Crystal, Space group, System, Functional, Remark, Result, measured
Zr (10-11)/Ti5Si3 (10-10) interface, -, -, r2SCAN+rVV10, -, work of separation 4.03 J/m^2; minimum distance across the interface d_min 2.72 Å; work function of Zr minus that of Ti5Si3 0.290 eV, -
BaBiSe3, Imma, -, HSE06, -, formation energy -0.91 eV per atom, -
ordered Rb0.75Na0.25Pb, Cmcm, -, r2SCAN, -, principal EFG component Vzz at the Na site -1.50 ×10²¹ V/m²; η of the EFG at Na 0.03; abs(CQ) for Na 3.76 MHz; highest Na NQR frequency 1.88 MHz, -
N6 U1 Y3 Zr2, C2/m, -, r2SCAN, -, calculated electronic band gap Eg with SOC included 0.00 eV, -
Ba1 F8 Mg2, C2/m, -, r2SCAN, -, crystal density 4.19 g/cc, -
Se1 Zn1, -, (Vac_Se + Cl_Se) complex, HSE06, -, total spin moment for q = +3 0 μ_B, -
Ac1 La1 O2 Te1, I4mm, at 300 K, r2SCAN, -, phononic part of the thermal conductivity 6.5 W m⁻¹ K⁻¹; lattice thermal conductivity without isotope scattering 6.6 W m⁻¹ K⁻¹; lattice thermal conductivity κL for 100 nm grains 4.7 W m⁻¹ K⁻¹; lattice contribution to the thermal diffusivity 4.1 mm²/s; constant-volume volumetric heat capacity ρc_v 1.58 MJ/(m³ K); anharmonic phonon linewidth as a percentage of phonon frequency (weighted by heat capacity) 1.5, -
HgTe, F-43m, -, r2SCAN-L, -, formation energy -0.13 eV per atom, formation enthalpy -33.9 kJ/mol (298 K)
C10H16O4, P-1, -, r2SCAN+rVV10, -, conduction-band effective mass 2.20 mₑ, -
Co1 Ru3 Ta2, R-3m, -, PET-OMat-S (machine-learned potential), -, K0 255 GPa, -
Ca1 O4 Rh2, Pnma, holes, HSE06 + spin-orbit coupling, "The holes are so heavy that they may hop rather than move in bands, which the calculation assumes", 900 K Seebeck coefficient when doped to 1e+18 carriers per cubic centimeter 854 μV/K; 900 K Seebeck coefficient when doped to 1e+19 carriers per cubic centimeter 656 μV/K; 900 K Seebeck coefficient when doped to 1e+20 carriers per cubic centimeter 457 μV/K; 900 K Seebeck coefficient when doped to 1e+21 carriers per cubic centimeter 258 μV/K, -
ZrIr3 (111)/trigonal GeO2 (10-10) interface, -, -, r2SCAN+rVV10, -, minimum distance across the interface d_min 2.10 Å, -